Q: What does r2SCAN with HSE06 band edges give for Er5Si3 on top of Si(001), with Ge segregated at the interface (remark: this method failed its lab check; 4f levels left out)?
A: The electron barrier is 0.21 eV and the hole barrier is 0.91 eV.

Task: estimate the r2SCAN+rVV10 with HSE06 band edges result for the Fd-3m LaPt2(110)/F-43m ZnSe(110) contact (remark: this method failed a lab check: a barrier's change between two metals on one substrate).
Answer: electron barrier 0.903 eV and hole barrier 1.44 eV

Q: What does r2SCAN+rVV10 with HSE06 band edges give for the P4/mmm MnPt(101)/P212121 BaGeO3(001) contact (remark: this method failed a lab check: a barrier's change between two metals on one substrate)?
A: The electron barrier is 0.306 eV and the hole barrier is 5.20 eV.

Q: What does r2SCAN with HSE06 band edges give for Sc5Si3 on top of AlGaN2(000-1) (remark: this method failed its lab check)?
A: The electron barrier is 1.59 eV and the hole barrier is 2.59 eV.

Task: estimate the r2SCAN with HSE06 band edges result for Pt2Ge on BeTe(110) (remark: this method failed a lab check: a barrier's change between two contacts on one III–V crystal; this method failed a lab check: a barrier's change between two nitrides or other such compounds on Si or Ge).
Answer: electron barrier 1.75 eV and hole barrier 0.659 eV

Q: What does r2SCAN+rVV10 with HSE06 band edges give for ZrSiS/1L-GaTe (remark: this method failed a lab check: a barrier's change between two contacts, against spectra)?
A: The electron barrier is 1.18 eV and the hole barrier is 0.946 eV.

Q: What does r2SCAN with HSE06 band edges give for Cr3Ga on AlGaAs2(110) (remark: this method failed its lab check)?
A: The electron barrier is 0.77 eV and the hole barrier is 0.97 eV.

Q: What does r2SCAN with HSE06 band edges give for ErSi on top of ZnSe(110) (remark: this method failed a lab check: a barrier's change between two contacts on one III–V crystal; this method failed a lab check: a barrier's change between two nitrides or other such compounds on Si or Ge; 4f levels left out)?
A: The electron barrier is 0.07 eV and the hole barrier is 2.22 eV.

Task: estimate the r2SCAN+rVV10 with HSE06 band edges result for monolayer PtSe2 on ZrTe2 (remark: this method failed a lab check: a barrier's change between two contacts, against spectra).
Answer: electron barrier 0.904 eV and hole barrier 0.837 eV

Q: What does r2SCAN+rVV10 with HSE06 band edges give for Tl(0001) on LiTaO3(10−10) (lithium niobate structure)?
A: The electron barrier is 1.14 eV.

Task: estimate the r2SCAN+rVV10 with HSE06 band edges result for P63/mmc MnAs(10-10) on Pn-3m Ag2O(110) (remark: this method failed a lab check: a barrier's change between two metals on one substrate).
Answer: electron barrier 0.144 eV and hole barrier 0.886 eV

Task: estimate the r2SCAN with HSE06 band edges result for AuGa2 on O-terminated diamond(111) (remark: this method failed its lab check).
Answer: electron barrier 4.21 eV and hole barrier 1.09 eV